crystal & symmetry & functional & remark & result \\
\hline
Sr2Nb2O7 & Cmc21 & r²SCAN & signs depend on the cell's orientation & EO coefficient r33 -21.7 pm/V; EO coefficient r51 -16.1 pm/V; EO coefficient r13 -9.02 pm/V; EO coefficient r23 -7.34 pm/V; EO coefficient r42 -2.62 pm/V \\
antiperovskite Mn3ZnN & Pm-3m & r²SCAN & the magnetic order is undecided & net spin moment 0.0 μ_B/atom \\
Li$_{4}$MnTiO$_{6}$ & No. 5 & r²SCAN+U shifted to the HSE06 gap & - & zero-frequency electronic refractive index 2.12; clamped-ion dielectric permittivity ε(∞) 4.48; real part of the complex refractive index at 589 nm 2.19; birefringence in the long-wavelength limit 0.132; birefringence (λ = 589 nm) 0.154; Abbe number 21 \\
Ca$_{3}$CoO$_{6}$ & No. 5 & r²SCAN+U & - & net spin moment 0.3 μ_B/atom \\
LaNiInRuO$_{6}$ & No. 2 & r²SCAN+U & - & calculated direct band gap 0.44 eV \\
BaAu$_{4}$As$_{2}$ & No. 12 & r²SCAN+rVV10 & - & interband part of Im ε(ω) at a photon energy of 0.5 eV 24; interband part of Im ε(ω) at a photon energy of 0.75 eV 23; interband part of Im ε(ω) at a photon energy of 1 eV 22; interband part of Im ε(ω) at a photon energy of 1.25 eV 18; interband part of Im ε(ω) at a photon energy of 1.5 eV 17; interband part of Im ε(ω) at a photon energy of 2 eV 16 \\
HfTiAuIn & No. 99 & r²SCAN & - & maximum ρλ over the transport axes 21.3 ×10⁻¹⁶ Ω m²; current spin polarization 9 % \\
Mg2Si & Fm-3m & DD-r²SCANH & - & DD-r²SCANH direct–fundamental gap difference E$_{g}$,dir − E$_{g}$ 2.09 eV \\